Computed values

| Crystal | Symmetry | Functional | Mean electron mass [m_e] |
|---|---|---|---|
| Cs2YbBrCl3 | Cmmm, #65 | r²SCAN | 0.40 |
| barium zinc oxide (BaZn2O3) | Cmc21, #36 | HSE06 with spin-orbit coupling where it matters, over all directions | 0.34 |
| freieslebenite (AgPbSbS3) | - | r²SCAN | 0.49 |
| Zn3SeTe2 | Cc, #9 | DFT-LDA | 0.08 |
| BaSr2WN4 | Pbca | r²SCAN | 1.50 |
| potassium mercury selenide (K6HgSe4) | P63mc, #186 | r²SCAN+rVV10 | 0.33 |
| C15H18N2O4S | P-1, #2 | r²SCAN+rVV10 | 8.60 |
| FrHBr2 | C2/c, #15 | r²SCAN+rVV10 | 0.39 |